Calculated properties

## K4Rb8As3P (space group Imm2)
WC results
remark: doubtful: it includes the strain energy of another functional's geometry
E_mix (ref. Rb2KAs and Rb2KP, both P63/mmc): 0.668 meV/atom